| formula | space group | functional | κL along the highest-κL direction (HSE06, 300 K) [W/(m·K)] |
|---|---|---|---|
| CaPtO3 | Cmcm | DFT-HSE06 | 47.44 |